ScNiAl$_2$ [Cmcm, #63] / r2SCAN / conventional cell volume 252.3 Å³ / number of atoms in the cell 16
In$_2$Al$_2$NP$_3$ [Pmm2, #25] / rVV10 / conventional cell volume (Z = 1) 165.0 Å³ / volume per atom 20.63 Å³
W$_2$MoPt [R$\bar{3}$m, #166] / PBEsol / conventional cell volume (hexagonal axes) 186.5 Å³ / number of atoms in the cell 12 / volume per atom 15.54 Å³
Cd$_3$BeSeTe$_3$ [P3m1, #156] / r2SCAN0 / conventional cell volume (Z = 1) 240.0 Å³
ScBiS2 [P1] / r2SCAN / conventional cell volume 204.8 Å³ / number of atoms in the cell 8
MgHg$_3$Te$_4$ [P$\bar{4}$3m, #215] / WC / conventional cell volume 276.5 Å³ / number of atoms in the cell 8
tetragonal PrCu2Sn2 [P4/nmm] / r2SCAN / conventional cell volume 210.8 Å³ / number of formula units Z 2 / volume per atom 21.08 Å³
HfZrNb$_2$N$_4$ [P3m1, #156] / rev-vdW-DF2 / conventional cell volume 111.3 Å³ / number of formula units Z 1 / volume per atom 13.92 Å³
LiTaOsSi [F$\bar{4}$3m, #216] / SCAN / conventional cell volume (16 atoms) 215.8 Å³
AcNbO$_4$ [P2$_1$/c, #14] / r2SCAN / conventional cell volume (24 atoms) 382.8 Å³
Ba2Lu2Ag2SeS5 [Cm] / r2SCAN / conventional cell volume 589.5 Å³ / number of formula units Z 2 / volume per atom 24.56 Å³
InSbTe2 [R3m] / r2SCAN+rVV10 / conventional cell volume (hexagonal axes) 392.4 Å³ / number of formula units Z 3
ThOs$_2$SiC [Cmcm, #63] / r2SCAN / conventional cell volume (Z = 4) 319.0 Å³
SrNiSi3 [Fmm2] / r2SCAN / conventional cell volume 340.5 Å³ / number of atoms in the cell 20
ZrTiN$_2$ [P$\bar{6}$m2, #187] / r2SCAN / conventional cell volume (4 atoms) 43.14 Å³
wurtzite magnesium telluride [P6$_3$mc, #186] / PBE / conventional cell volume 137.9 Å³ / number of atoms in the cell 4
GaAlN$_2$ [R$\bar{3}$m, #166] / PBEsol / conventional cell volume (hexagonal axes) 106.2 Å³ / number of formula units Z 3
Er$_3$MgHg$_4$ [Im$\bar{3}$m, #229] / LDA / conventional cell volume 354.6 Å³ / number of formula units Z 2 / volume per atom 22.16 Å³
Fe$_3$AlSi$_2$ [P6/mmm, #191] / PET-OMat-S (machine-learned potential) / conventional cell volume 80.85 Å³ / number of atoms in the cell 6
Zr$_2$Nb$_{12}$N [P4mm, #99] / r2SCAN / conventional cell volume 265.1 Å³ / number of formula units Z 1
LaYN$_2$ [Pnma, #62] / r2SCAN / conventional cell volume 307.7 Å³ / number of formula units Z 4
BaPbSe2 [P4/mmm] / WC / conventional cell volume (4 atoms) 128.8 Å³
Ba$_2$Ni$_3$N$_2$ [Aea2, #41] / PBEsol / conventional cell volume (28 atoms) 525.3 Å³
scheelite lutetium orthoniobate / HSE06 / conventional cell volume 286.4 Å³ / number of atoms in the cell 24
Mg$_3$SbN [Pm$\bar{3}$m, #221] / r2SCAN+rVV10 / conventional cell volume (5 atoms) 81.40 Å³
Mo$_3$Ga$_2$ [P4/mbm, #127] / r2SCAN / conventional cell volume 151.5 Å³ / number of atoms in the cell 10
MgCd$_2$CuS$_4$ [P3m1, #156] / PET-OMat-S (machine-learned potential) / conventional cell volume 185.9 Å³ / number of atoms in the cell 8
CuAu-I-type PtMn / r2SCAN / conventional cell volume (2 atoms) 29.54 Å³ / volume per atom 14.77 Å³
W$_3$Ta$_2$NbAl$_2$ [Pm, #6] / r2SCAN / conventional cell volume (Z = 1) 130.2 Å³
TiSi2-type titanium digermanide / optPBE-vdW / conventional cell volume 393.4 Å³ / number of formula units Z 8
SbF3 [Fm-3m] / PBE / conventional cell volume 182.9 Å³ / number of atoms in the cell 16
Ba$_3$CuIn [C2/m, #12] / r2SCAN / conventional cell volume (20 atoms) 860.1 Å³